First-principles data

According to hybrid DFT (HSE06), UAg₃I₂F₆ (No. 12) has a computed E$_g$^dir of 2.89 eV.
According to hybrid DFT (HSE06), cubic SiF$_4$ (I$\bar{4}$3m) has a computed E$_g$^dir of 10.73 eV.